| Crystal | Space group | System | Theory | Result | experimental value |
|---|---|---|---|---|---|
| Pd2Pt | I4/mmm | - | r2SCAN | energy above hull (E_hull) 12 meV per atom; atomisation energy per atom 4.65 eV atom⁻¹; total DOS at the Fermi energy 1.36 per eV per atom; band-structure Sommerfeld coefficient γ_band 9.60 mJ/(mol K²); mass density 14.99 g/cm^3; formation energy per atom including spin-orbit coupling -0.024 eV atom⁻¹ | - |
| rhombohedral Ba₆PdAu | R3̄, rhombohedral | - | r2SCAN | energy above hull (E_hull) 5 meV per atom; atomisation energy per atom 2.86 eV atom⁻¹; total DOS at the Fermi energy 0.74 per eV per atom; band-structure Sommerfeld coefficient γ_band 13.92 mJ/(mol K²); mass density 4.45 g/cm^3; formation energy per atom including spin-orbit coupling -0.386 eV atom⁻¹ | - |
| B3PAsSb | Cm | - | r2SCAN | lowest zone-centre optic mode frequency (negative when imaginary) 154.9 cm-1; average linear CTE at room temperature 3.882 10⁻⁶/K; heat-capacity-weighted average of the mode Grüneisen parameters at room temperature 0.804; heat capacity at constant pressure (300 K) 101.46 J/(mol K); 298.15 K entropy 92.58 J/(mol K) | - |
| rhombohedral La₃YGa₄O₁₂ | R3c, rhombohedral | - | a learned potential, harmonic, at constant volume, on a structure that the potential relaxed and DFT didn't | MLIP harmonic C_V(298 K) 394 J/(mol K) | - |
| monoclinic Ga₂TeSeS | Cc, monoclinic | - | r²SCAN+rVV10 | heat capacity C_v at 50 K 43.5 J/(mol K); heat capacity C_v at 100 K 80.0 J/(mol K); heat capacity C_v at 200 K 107.5 J/(mol K); heat capacity C_v at 298 K 116.0 J/(mol K); heat capacity C_v at 600 K 122.5 J/(mol K); heat capacity C_v at 1000 K 124.0 J/(mol K) | - |
| tetragonal Zr₂CoRu₅B₂ | P4/mbm, tetragonal | - | r2SCAN | energy above hull (E_hull) 0.0 meV per atom; atomisation energy per atom 6.53 eV atom⁻¹; total DOS at the Fermi energy 0.41 per eV per atom; band-structure Sommerfeld coefficient γ_band 9.6 mJ/(mol K²); mass density 9.68 g/cm^3 | - |
| hexagonal LaCo₂ | P6/mmm, hexagonal | - | r2SCAN | energy above hull (E_hull) 52 meV per atom; atomisation energy per atom 4.46 eV atom⁻¹; total DOS at the Fermi energy 0.28 per eV per atom; band-structure Sommerfeld coefficient γ_band 1.95 mJ/(mol K²); mass density 7.19 g/cm^3 | - |
| Pr3Rh4Sn13-type Yb₃Co₄Ge₁₃ | - | - | r2SCAN | energy above hull (E_hull) 56 meV per atom; atomisation energy per atom 4.04 eV atom⁻¹; total DOS at the Fermi energy 0.60 per eV per atom; band-structure Sommerfeld coefficient γ_band 28.2 mJ/(mol K²); mass density 8.57 g/cm^3; formation energy per atom including spin-orbit coupling -0.280 eV atom⁻¹ | - |
| monoclinic Pd₅Au₇ | C2/m, monoclinic | - | r2SCAN | energy above hull (E_hull) 31 meV per atom; atomisation energy per atom 3.78 eV atom⁻¹; total DOS at the Fermi energy 0.36 per eV per atom; band-structure Sommerfeld coefficient γ_band 10.1 mJ/(mol K²); mass density 16.11 g/cm^3; formation energy per atom including spin-orbit coupling -0.086 eV atom⁻¹ | - |
| tetragonal Zr₄CuP | P4/mcc, tetragonal | - | r2SCAN | S_vib(50 K) 14.4 J/(mol K); S_vib(100 K) 60.0 J/(mol K); S_vib(200 K) 139.8 J/(mol K); S_vib(298 K) 194.4 J/(mol K); S_vib(600 K) 295.8 J/(mol K); S_vib(1000 K) 371.4 J/(mol K) | - |
| α-SnS | Pnma | at 1.5 GPa | PBEsol | lowest zone-centre optic mode frequency (negative when imaginary) 37.08 cm-1; average linear CTE at room temperature 11.49 10⁻⁶/K; heat-capacity-weighted average of the mode Grüneisen parameters at room temperature 0.912; heat capacity at constant pressure (300 K) 47.88 J/(mol K); 298.15 K entropy 76.40 J/(mol K) | SnS (B29, Pnma) at ambient pressure: heat capacity = 49.3 J/(mol K) (298.15 K), standard entropy = 77 J/(mol K) (298.15 K); SnS (α, Pnma) at ambient pressure: linear thermal expansion coefficient = 14.1 10⁻⁶/K (300 K, average over axes) |
| CaLa2Pd | Cmcm | - | r2SCAN | energy above hull (E_hull) 55 meV per atom; atomisation energy per atom 3.90 eV atom⁻¹; total DOS at the Fermi energy 0.89 per eV per atom; band-structure Sommerfeld coefficient γ_band 8.40 mJ/(mol K²); mass density 5.42 g/cm^3 | - |